First-principles data

r2SCAN predicts that PtSc3C (Imma) has a N(EF) with SOC of 0.81 per eV per atom and a cohesive energy per atom with spin-orbit coupling (SOC) of 5.85 eV per atom.

r2SCAN+rVV10 predicts that RhSi(110) (P2_13) on a Hf5Al3N(10-10) (P6_3/mcm) substrate has a separation work of 3.44 J/m^2, a shortest interfacial contact distance of 2.44 angstrom and a V_CPD of 0.40 eV.

r2SCAN gives TaZr2Ca3N6 (C2/m) an optical reflectivity R at 450 nm of 29 %, an optical reflectivity R at 550 nm of 20 %, an optical reflectivity R at 633 nm of 14 % and an optical reflectivity R at 650 nm of 13 %.

Boltzmann equation in r2SCAN gives BeHg2Te3 (Cc) (temperature: 300) an average lattice thermal conductivity at room temperature from the Boltzmann transport equation with r2SCAN of 0.72 W m-1 K-1, a minimum over directions of the lattice thermal conductivity κl at room temperature from r2SCAN Boltzmann transport of 0.64 W m-1 K-1, an anisotropy factor κ_lat(max)/κ_lat(min) at room temperature from the BTE with the r2SCAN meta-GGA of 1.21, a mean relative phonon linewidth at room temperature (r2SCAN) of 5.0 % and an off-diagonal share of κ_lat at room temperature with the r2SCAN meta-GGA of 13.22 %.